DFT results

SnSc2Te4 (R-3m) by rVV10 -> lowest optical phonon at the zone centre (negative if imaginary) 39.44 cm⁻¹
CuNi5Se8 (F-43m) by r2SCAN+SOC -> orbital moments (spins along a, Cu) 0.002 μB
CaNiTi2O6 (C2/c) by r2SCAN+U -> mean Bader basin volume (Ca) 12.5 Å³, mean Bader basin volume (Ni) 8.8 Å³, mean Bader basin volume (Ti) 7.4 Å³, mean Bader basin volume (O) 14.0 Å³
Li3CeY2Se6 (C2/m) by DFT (r2SCAN) -> net moment 0.08 μB per atom
Ba2ScBiO6 (Fm-3m) by RS-DDH -> calculated smallest direct gap 3.969 eV
Ag2SnSeTe2 (Cm), cadmium-for-silver substitution (CdAg), 1 in 12 by DFT (r2SCAN) -> calculated gap between filled and empty levels 0.000 eV
NaAg(CO3)2 (R-3) by DFT (r2SCAN) -> field gradient Vzz (Na) -0.71 ×10²¹ V/m², field gradient's asymmetry (Na) 0.00, quadrupole coupling size (Na) 1.78 MHz, highest NQR line (Na) 0.889 MHz, field gradient Vzz (Ag) -0.97 ×10²¹ V/m², field gradient's asymmetry (Ag) 0.00
Ca5CoO6 (C2/m) by r2SCAN+U -> mean spins with what they induce (Co) 3 μB
Sn3IrS8 (R-3m) by r2SCAN+rVV10 -> layer work function 6.73 eV, layer net moment 1 μB per formula unit, layer thickness between outermost nuclei 3.01 Å, layer strain when freed -0.7 %, layer spacing in the crystal 5.63 Å, shortest contact between layers 3.42 Å
wurtzite-derived BeSiN2, native beryllium interstitial (Be_i) by r2SCAN with HSE06 band edges (remark: further charges may be stable) -> unpaired electrons (charge +2) 0.00, unpaired electrons (charge +1) 1, unpaired electrons (charge 0) 0.00
W3Si4 (I4/mmm) by PET-MAD-S 1.6 (machine-learned potential) -> shear modulus (Hill average) 161.5 GPa, Young's modulus (Hill average) 388.4 GPa, elastic constant C11 362.2 GPa, elastic constant C12 134.4 GPa, elastic constant C13 144.5 GPa, elastic constant C33 389.0 GPa
Th2GeO2S (P4/nmm) by DFT (r2SCAN) -> density 8.75 g/cm³, energy above competing phases 92 meV/atom, cohesive energy 6.87 eV/atom, states at Fermi level 0.14 per eV per atom
Fm-3m NaCl(100)/P4/nmm TmOI(001) interface by r2SCAN+rVV10 -> work of separation 0.251 J/m², shortest distance across 3.40 Å, interface dipole 0.153 eV
(11-20)-oriented In4P3As surface (P3m1), 6.3 Å film by hybrid DFT (HSE06) -> calculated band gap 1.84 eV
MgCu2 (Fd-3m) by DFT (r2SCAN) (remark: metallic, and in good metals electrons carry most of the heat) -> electronic thermal conductivity by Wiedemann Franz at 300 K 160 W/(m K), bulk over shear modulus 3.18, longitudinal sound speed 4.97 km/s, transverse sound speed 2.34 km/s, mean sound speed 2.63 km/s, Debye temperature 325 K, minimum lattice thermal conductivity 0.92 W/(m K) [measured: Debye temperature = 336 K (C15, from elastic constants)]
Y2Rh5ZnB2 (P4/mbm) by DFT (r2SCAN) -> unscreened plasma energy of free electrons 3.76 eV, least unscreened plasma energy over polarisations 3.19 eV, lowest plasmon 13.28 eV, sunlight absorbed by an opaque piece 46 %, daylight through a 10 nm film 26 %, width of hyperbolic range 0.00 eV